Task: estimate the HSEsol result for Sr2CdO2Cl2 (space group C2/m).
Answer: volume of the conventional unit cell 294.8 Å³, number of formula units Z 2 and volume per atom 21.06 Å³

Q: What does LDA give for Ge$_{2}$Sc$_{2}$Te$_{5}$ (space group P$\bar{3}$m1, no. 164)?
A: The volume of the conventional unit cell (Z = 1) is 239.0 Å³ and the volume per atom is 26.56 Å³.

Task: estimate the r2SCAN result for B$_{6}$OsReRu (space group Amm2, no. 38).
Answer: volume of the conventional unit cell 322.9 Å³ and number of formula units Z 4

Q: What does LDA give for OsHBr2Cl4 (space group C2/m) (remark: doubtful)?
A: The volume of the conventional unit cell (16 atoms) is 316.3 Å³.

Q: What does vdW-DF3-opt1 give for TaMoVCrC2 (space group P4mm)?
A: The volume of the conventional unit cell (Z = 1) is 68.00 Å³.

Task: estimate the LDA result for Ag$_{2}$CuSn (space group Fm$\bar{3}$m, no. 225).
Answer: volume of the conventional unit cell 262.8 Å³ and number of formula units Z 4

Q: What does r2SCAN give for O$_{5}$Sc$_{2}$Sr$_{2}$ (space group Pbam, no. 55)?
A: The volume of the conventional unit cell is 258.3 Å³ and the number of formula units Z is 2.

Q: What does PBE give for C$_{3}$Mn$_{2}$Ti$_{5}$ (space group R$\bar{3}$m, no. 166)?
A: The volume of the conventional unit cell (hexagonal axes, Z = 3) is 381.0 Å³ and the volume per atom is 12.70 Å³.

Task: estimate the PBEsol result for AlV (space group Cmcm, no. 63).
Answer: volume of the conventional unit cell (8 atoms) 112.4 Å³

Q: What does PET-MAD-S 1.6 (machine-learned potential) give for AsBrK$_{2}$Li$_{2}$ (space group R3m, no. 160)?
A: The volume of the conventional unit cell (hexagonal axes, Z = 3) is 607.1 Å³.

Task: estimate the LDA result for AsPTa (space group P4/nmm, no. 129).
Answer: volume of the conventional unit cell (6 atoms) 93.35 Å³

Task: estimate the r2SCAN result for Ca2FePdO4 (space group I4/mmm).
Answer: volume of the conventional unit cell 197.6 Å³ and number of formula units Z 2

Q: What does LDA give for GaN$_{4}$Sc$_{3}$ (space group R$\bar{3}$m, no. 166)?
A: The volume of the conventional unit cell (hexagonal axes) is 252.1 Å³ and the number of formula units Z is 3.

Q: What does LDA give for AuBaGe (space group P$\bar{6}$m2, no. 187)?
A: The volume of the conventional unit cell is 79.42 Å³, the number of formula units Z is 1 and the volume per atom is 26.47 Å³.

Task: estimate the LDA result for NbSe$_{4}$Zr (space group P2/m, no. 10).
Answer: volume of the conventional unit cell (6 atoms) 129.7 Å³

Q: What does optB88-vdW give for C$_{3}$GeSi$_{2}$ (space group Cm, no. 8)?
A: The volume of the conventional unit cell (24 atoms) is 322.4 Å³ and the volume per atom is 13.43 Å³.

Q: What does PBEsol give for Pd$_{2}$Si$_{4}$W$_{3}$ (space group C2/m, no. 12)?
A: The volume of the conventional unit cell is 254.3 Å³ and the number of formula units Z is 2.

Task: estimate the r2SCAN result for Ag$_{4}$Sn (space group C2/m, no. 12).
Answer: volume of the conventional unit cell (Z = 2) 184.8 Å³

Task: estimate the r2SCAN result for RbPdF5 (space group Imma).
Answer: volume of the conventional unit cell (28 atoms) 483.6 Å³

Task: estimate the SevenNet-0 (machine-learned potential) result for Ca$_{2}$Se$_{4}$Sn (space group Pbam, no. 55).
Answer: volume of the conventional unit cell (14 atoms) 377.3 Å³

Task: estimate the r2SCAN result for AlNiRh (space group Fmmm, no. 69).
Answer: volume of the conventional unit cell (24 atoms) 359.1 Å³

Q: What does r2SCAN+rVV10 give for Ba$_{2}$PtSi (space group R3m, no. 160)?
A: The volume of the conventional unit cell (hexagonal axes, 12 atoms) is 435.7 Å³.

Task: estimate the LDA result for GeNb$_{2}$SiTi$_{2}$ (space group P4mm, no. 99).
Answer: volume of the conventional unit cell (6 atoms) 92.34 Å³

Task: estimate the r2SCAN+rVV10 result for alpha-tungsten(VI) chloride.
Answer: volume of the conventional unit cell (hexagonal axes, Z = 3) 527.7 Å³

Task: estimate the r2SCAN result for BiFe$_{4}$O$_{9}$Tl (space group Pmc2$_{1}$, no. 26).
Answer: volume of the conventional unit cell (30 atoms) 398.1 Å³

Q: What does r2SCAN give for silver antimony disulfide (AgSbS$_{2}$) (space group I4$_{1}$/amd, no. 141)?
A: The volume of the conventional unit cell (Z = 4) is 338.2 Å³.

Task: estimate the r2SCAN+rVV10 result for Ba$_{2}$CuIO$_{2}$ (space group P2$_{1}$/m, no. 11).
Answer: volume of the conventional unit cell 669.1 Å³ and number of atoms in the cell 24

Task: estimate the r2SCAN result for Sb$_{4}$Ta$_{5}$ (space group I4/m, no. 87).
Answer: volume of the conventional unit cell (18 atoms) 379.1 Å³

Task: estimate the HSE06 result for F$_{6}$Mg$_{2}$Sn (space group P$\bar{3}$1m, no. 162).
Answer: volume of the conventional unit cell (9 atoms) 123.9 Å³

Q: What does r2SCAN+U give for Fe$_{2}$GdO$_{6}$Y (space group Pmc2$_{1}$, no. 26)?
A: The volume of the conventional unit cell (Z = 2) is 228.4 Å³.

Task: estimate the LDA result for AlGaLa$_{2}$O$_{6}$ (space group R$\bar{3}$, no. 148).
Answer: volume of the conventional unit cell (hexagonal axes) 328.8 Å³ and number of formula units Z 3

Task: estimate the MACE-MPA-0 (machine-learned potential) result for O$_{4}$RbScTi (space group I4mm, no. 107).
Answer: volume of the conventional unit cell 215.7 Å³ and number of atoms in the cell 14